Formula & Symmetry & Method & Result \\
\hline
Cu(O2)F & C2221 & r2SCAN+rVV10 & imaginary dielectric function ε$_2$ (interband only) at 0.5 eV 6.3; imaginary dielectric function ε$_2$ (interband only) at 0.75 eV 13; imaginary dielectric function ε$_2$ (interband only) at 1 eV 21; imaginary dielectric function ε$_2$ (interband only) at 1.25 eV 22; imaginary dielectric function ε$_2$ (interband only) at 1.5 eV 20; imaginary dielectric function ε$_2$ (interband only) at 2 eV 15 \\
tetragonal Ni$_2$MgY$_2$ & P4/mbm, tetragonal & r2SCAN meta-GGA & imaginary dielectric function ε$_2$ (interband only) at 3 eV 11; imaginary dielectric function ε$_2$ (interband only) at 5 eV 3.9 \\
orthorhombic Al$_2$Ag$_{10}$La & Fmmm, orthorhombic & r2SCAN meta-GGA & imaginary dielectric function ε$_2$ (interband only) at 3 eV 5.9; imaginary dielectric function ε$_2$ (interband only) at 5 eV 4.9 \\
trigonal PtCuBa$_2$O$_6$ & P$\bar{3}$m1, trigonal & r2SCAN+U & imaginary dielectric function ε$_2$ (interband only) at 3 eV 1.9; imaginary dielectric function ε$_2$ (interband only) at 5 eV 5.1 \\
orthorhombic Ni$_3$Co$_4$ & Immm, orthorhombic & r2SCAN meta-GGA & imaginary dielectric function ε$_2$ (interband only) at 3 eV 15; imaginary dielectric function ε$_2$ (interband only) at 5 eV 4.0 \\
tetragonal Zn$_2$Ir & I4/mmm, tetragonal & r2SCAN meta-GGA & imaginary dielectric function ε$_2$ (interband only) at 3 eV 12; imaginary dielectric function ε$_2$ (interband only) at 5 eV 13 \\
tetragonal Ir$_5$Rh$_2$Cr & I4/mmm, tetragonal & r2SCAN meta-GGA & imaginary dielectric function ε$_2$ (interband only) at 0.5 eV 129; imaginary dielectric function ε$_2$ (interband only) at 0.75 eV 93; imaginary dielectric function ε$_2$ (interband only) at 1 eV 66; imaginary dielectric function ε$_2$ (interband only) at 1.25 eV 53; imaginary dielectric function ε$_2$ (interband only) at 1.5 eV 48; imaginary dielectric function ε$_2$ (interband only) at 2 eV 40 \\
tetragonal PuPaSe$_4$ & P4/mmm, tetragonal & r2SCAN+rVV10 & imaginary dielectric function ε$_2$ (interband only) at 3 eV 6.7; imaginary dielectric function ε$_2$ (interband only) at 5 eV 6.7 \\
YScAg2Ge2 & P3m1 & r2SCAN meta-GGA & imaginary dielectric function ε$_2$ (interband only) at 3 eV 14; imaginary dielectric function ε$_2$ (interband only) at 5 eV 8.8 \\
hexagonal ZrScN & P$\bar{6}$m2, hexagonal & r2SCAN meta-GGA & imaginary dielectric function ε$_2$ (interband only) at 3 eV 11; imaginary dielectric function ε$_2$ (interband only) at 5 eV 5.2 \\
Mg14HfBi & P-6m2 & r2SCAN meta-GGA & imaginary dielectric function ε$_2$ (interband only) at 3 eV 8.1; imaginary dielectric function ε$_2$ (interband only) at 5 eV 1.8 \\
monoclinic SnTiSe$_4$ & P2/m, monoclinic & r2SCAN+rVV10 & imaginary dielectric function ε$_2$ (interband only) at 0.5 eV 3.1; imaginary dielectric function ε$_2$ (interband only) at 0.75 eV 9.3; imaginary dielectric function ε$_2$ (interband only) at 1 eV 12; imaginary dielectric function ε$_2$ (interband only) at 1.25 eV 9.8; imaginary dielectric function ε$_2$ (interband only) at 1.5 eV 8.3; imaginary dielectric function ε$_2$ (interband only) at 2 eV 9.2 \\
rhombohedral SnInO$_2$ & R$\bar{3}$m, rhombohedral & r2SCAN meta-GGA & imaginary dielectric function ε$_2$ (interband only) at 3 eV 2.3; imaginary dielectric function ε$_2$ (interband only) at 5 eV 3.2 \\
orthorhombic RuLa$_3$ & Cmcm, orthorhombic & r2SCAN meta-GGA & imaginary dielectric function ε$_2$ (interband only) at 0.5 eV 86; imaginary dielectric function ε$_2$ (interband only) at 0.75 eV 57; imaginary dielectric function ε$_2$ (interband only) at 1 eV 44; imaginary dielectric function ε$_2$ (interband only) at 1.25 eV 30; imaginary dielectric function ε$_2$ (interband only) at 1.5 eV 24; imaginary dielectric function ε$_2$ (interband only) at 2 eV 22 \\
tetragonal Co$_2$LaAs$_2$ & I4/mmm, tetragonal & r2SCAN meta-GGA & imaginary dielectric function ε$_2$ (interband only) at 3 eV 9.9; imaginary dielectric function ε$_2$ (interband only) at 5 eV 12 \\
cubic Zr$_2$AgS$_4$ & Fd$\bar{3}$m, cubic & r2SCAN meta-GGA & imaginary dielectric function ε$_2$ (interband only) at 3 eV 9.4; imaginary dielectric function ε$_2$ (interband only) at 5 eV 6.6 \\
La3Mg2Al & P-3m1 & r2SCAN meta-GGA & imaginary dielectric function ε$_2$ (interband only) at 0.5 eV 35; imaginary dielectric function ε$_2$ (interband only) at 0.75 eV 21; imaginary dielectric function ε$_2$ (interband only) at 1 eV 31; imaginary dielectric function ε$_2$ (interband only) at 1.25 eV 36; imaginary dielectric function ε$_2$ (interband only) at 1.5 eV 32; imaginary dielectric function ε$_2$ (interband only) at 2 eV 22 \\
monoclinic In$_3$Ag$_2$Y$_2$ & C2/m, monoclinic & r2SCAN meta-GGA & imaginary dielectric function ε$_2$ (interband only) at 0.5 eV 62; imaginary dielectric function ε$_2$ (interband only) at 0.75 eV 47; imaginary dielectric function ε$_2$ (interband only) at 1 eV 38; imaginary dielectric function ε$_2$ (interband only) at 1.25 eV 32; imaginary dielectric function ε$_2$ (interband only) at 1.5 eV 26; imaginary dielectric function ε$_2$ (interband only) at 2 eV 19 \\
Sc3Pd2Ga & P4/mmm & r2SCAN meta-GGA & imaginary dielectric function ε$_2$ (interband only) at 0.5 eV 44; imaginary dielectric function ε$_2$ (interband only) at 0.75 eV 44; imaginary dielectric function ε$_2$ (interband only) at 1 eV 26; imaginary dielectric function ε$_2$ (interband only) at 1.25 eV 17; imaginary dielectric function ε$_2$ (interband only) at 1.5 eV 17; imaginary dielectric function ε$_2$ (interband only) at 2 eV 11 \\
YMg2GeN & P4/mmm & r2SCAN meta-GGA & imaginary dielectric function ε$_2$ (interband only) at 3 eV 15; imaginary dielectric function ε$_2$ (interband only) at 5 eV 7.3 \\
ZnGa3 & Pm-3m & r2SCAN meta-GGA & imaginary dielectric function ε$_2$ (interband only) at 0.5 eV 83; imaginary dielectric function ε$_2$ (interband only) at 0.75 eV 92; imaginary dielectric function ε$_2$ (interband only) at 1 eV 107; imaginary dielectric function ε$_2$ (interband only) at 1.25 eV 103; imaginary dielectric function ε$_2$ (interband only) at 1.5 eV 42; imaginary dielectric function ε$_2$ (interband only) at 2 eV 14 \\
tetragonal ZnMoZr$_6$ & I4/mmm, tetragonal & r2SCAN meta-GGA & imaginary dielectric function ε$_2$ (interband only) at 3 eV 20; imaginary dielectric function ε$_2$ (interband only) at 5 eV 8.2 \\
tetragonal CuRh$_3$La$_2$Ge$_4$ & P$\bar{4}$m2, tetragonal & r2SCAN meta-GGA & imaginary dielectric function ε$_2$ (interband only) at 3 eV 8.6; imaginary dielectric function ε$_2$ (interband only) at 5 eV 8.4 \\
rhombohedral Au$_9$Sr$_2$Ba & R$\bar{3}$m, rhombohedral & r2SCAN meta-GGA & imaginary dielectric function ε$_2$ (interband only) at 3 eV 6.3; imaginary dielectric function ε$_2$ (interband only) at 5 eV 5.0 \\